DFT results

compound; space group; system; theory; electronic specific-heat coefficient γ [mJ/(mol K²)]
FeAuSb4; P2/m, monoclinic; biaxially strained by +3% in the (001) plane, cell otherwise fixed; PBEsol+DMFT; 13.830